DFT results

1. CdPbTeO6 (space group P312): r2SCAN+rVV10 unit cell volume 119.5 Å³, number of atoms in the cell 9
2. Fe2AsP3 (space group Pm): r2SCAN meta-GGA conventional cell volume 79.08 Å³, number of formula units Z 1
3. CsBF4 (space group #62): r2SCAN0 unit cell volume 421.9 Å³, number of formula units Z 4
4. HoCo3B2 (space group #191): r2SCAN meta-GGA unit cell volume (Z = 1) 63.54 Å³
5. GaBP2 (space group #115): PET-MAD-S 1.6 (machine-learned potential) volume of the unit cell 62.33 Å³, number of atoms in the cell 4, volume per atom 15.58 Å³
6. α-CdSO4: LAK unit cell volume 148.9 Å³, number of atoms in the cell 12
7. ScCu2Al2 (space group #139): r2SCAN meta-GGA cell volume 159.1 Å³, number of atoms in the cell 10
8. ordered ZnS0.5Se0.5 (space group #156): DFT-LDA volume of the conventional unit cell 80.94 Å³, number of atoms in the cell 4, volume per atom 20.23 Å³